When La2Pd2S5 (space group Amm2) is calculated with r2SCAN+rVV10, the unit-cell volume (72 atoms) is 1599 Å³. When RbLi2SbI6 (space group R-3) is calculated with r2SCAN+rVV10, the unit-cell volume (hexagonal axes, 30 atoms) is 1239 Å³. When TiAgAl2 (space group P3m1) is calculated with EAM (force field), the unit-cell volume (4 atoms) is 69.36 Å³. We ran PET-OMat-S (machine-learned potential) on PbZn5S6 (space group P3m1) and found that its unit-cell volume is 266.2 Å³, its number of atoms in the cell is 12 and its volume per atom is 22.18 Å³. When L11 NiCu is calculated with r²SCAN, the unit-cell volume (hexagonal axes) is 65.10 Å³ and the number of formula units Z is 3. When FeCoPd2 (space group P4/mmm) is calculated with r²SCAN, the unit-cell volume (4 atoms) is 53.72 Å³ and the volume per atom is 13.43 Å³. We ran PET-MAD-S 1.6 (machine-learned potential) on LiAg2Cd (space group P4/mmm) and found that its unit-cell volume is 68.51 Å³ and its number of formula units Z is 1. We ran PBEsol on delafossite AgAlO2 (space group R-3m) and found that its unit-cell volume (hexagonal axes) is 131.4 Å³ and its number of atoms in the cell is 12. When AgInSeS (space group I212121) is calculated with r2SCAN+rVV10, the unit-cell volume is 412.5 Å³ and the number of formula units Z is 4. We ran r2SCAN+U on TiNbO4 (space group C2/m) and found that its unit-cell volume is 315.4 Å³, its number of formula units Z is 4 and its volume per atom is 13.14 Å³. We ran r²SCAN on Fe2Ir (space group I4/mmm) and found that its unit-cell volume (Z = 2) is 77.82 Å³ and its volume per atom is 12.97 Å³. We ran PBEsol on ordered Ta0.25Nb0.75N (space group P3m1) and found that its unit-cell volume is 102.7 Å³ and its number of atoms in the cell is 8. We ran PBEsol on AgSbS (space group C2/m) and found that its unit-cell volume is 272.2 Å³, its number of formula units Z is 4 and its volume per atom is 22.68 Å³. When Yb2Pd(BO3)2 (space group P-1) is calculated with r²SCAN, the unit-cell volume is 128.0 Å³ and the number of formula units Z is 1. When HfSnO4 (space group P21212) is calculated with PBE, the unit-cell volume (12 atoms) is 148.6 Å³. We ran PET-OMAD-S (machine-learned potential) on chalcopyrite CuBSe2 and found that its unit-cell volume is 264.7 Å³, its number of formula units Z is 4 and its volume per atom is 16.55 Å³.